crystal; space group; method; result
CsSmCdSe3; Cmcm; PBE0; unit cell volume (24 atoms) 796.3 Å³
AgCu2AlS4; I-42m; PET-OMat-S (machine-learned potential); "unit cell volume 312.4 Å³; number of formula units Z 2; volume per atom 19.52 Å³"
C15 ScAl2; -; DFT (PBE); "volume of the conventional unit cell 436.8 Å³; number of formula units Z 8; volume per atom 18.20 Å³"
Sr2ZrSnO6; P4/mmm; DFT-LDA; "conventional cell volume (10 atoms) 134.3 Å³; volume per atom 13.43 Å³"
Ge(TeO3)2; P-3; DFT (PBE); unit-cell volume (9 atoms) 169.0 Å³
SrCaMoAgO6; Cm; PET-OMat-S (machine-learned potential); unit cell volume (20 atoms) 277.8 Å³
nickel perrhenate; C2/m; r2SCAN+U+rVV10; "unit cell volume 312.8 Å³; number of atoms in the cell 22"
CdIrF6; R-3; DFT (r2SCAN); "conventional cell volume (hexagonal axes) 335.3 Å³; number of atoms in the cell 24"
Rb2PbCe2S6; C2/m; r2SCAN+rVV10; conventional cell volume (22 atoms) 680.5 Å³
Pb2CdSe2Te; Immm; DFT (PBEsol); "cell volume V 333.8 Å³; number of atoms in the cell 12; volume per atom 27.82 Å³"
FeRhO4; I41md; CHGNet 0.3.0 (machine-learned potential); unit cell volume (24 atoms) 258.2 Å³
K7CuO4; Imm2; DFT (PBEsol); "unit cell volume 545.1 Å³; number of atoms in the cell 24; volume per atom 22.71 Å³"